Formula, Symmetry, Method, Result
FeRuScTa, "F-43m, no. 216", r²SCAN, conventional cell volume 242.5 Å³; number of formula units Z 4
Rb2CrO3, Cmcm, r²SCAN+U, conventional cell volume (Z = 4) 477.1 Å³; volume per atom 19.88 Å³
NaSb(BO3)2, R-3, r²SCAN, conventional cell volume (hexagonal axes) 319.8 Å³; number of formula units Z 3
FeV2O4, Fd-3m, r²SCAN+U+rVV10, conventional cell volume 604.2 Å³; number of atoms in the cell 56
In₃LaO₁₂Y₄, "P-1, no. 2", MACE-MPA-0 (machine-learned potential), conventional cell volume (Z = 1) 283.3 Å³; volume per atom 14.17 Å³
Cu₂MoO₄, "R-3, no. 148", r²SCAN+U, "conventional cell volume (hexagonal axes, 126 atoms) 1801 Å³; volume per atom 14.29 Å³"
fcc platinum, -, GFN1-xTB (tight binding), conventional cell volume (4 atoms) 69.14 Å³
Hf₂PtSi₂, "Immm, no. 71", r²SCAN+rVV10, conventional cell volume (Z = 2) 163.2 Å³
Pb₆S₅Se, "P-6m2, no. 187", PET-MAD-S 1.6 (machine-learned potential), conventional cell volume (12 atoms) 396.5 Å³
Zr2CuZn6, P6/mmm, PET-OMAD-S (machine-learned potential), conventional cell volume 138.5 Å³; number of formula units Z 1
Co₃Si₅Y₂, "C2/c, no. 15", GGA-PBE, conventional cell volume (Z = 4) 593.2 Å³
La2Ni2GeAs, P-6m2, vdW-DF3-opt2, conventional cell volume (Z = 1) 123.8 Å³
Lu₂Se₃ (lutetium(III) selenide), "P-1, no. 2", r²SCAN, conventional cell volume 541.2 Å³; number of formula units Z 4
GeSiY, "Cmcm, no. 63", HSE, conventional cell volume (12 atoms) 248.0 Å³
Th3Ni3Sb4, I-43d, r²SCAN, conventional cell volume 889.2 Å³; number of formula units Z 4
Si₇Sn, "P-43m, no. 215", GFN1-xTB (tight binding), conventional cell volume (8 atoms) 183.7 Å³; volume per atom 22.96 Å³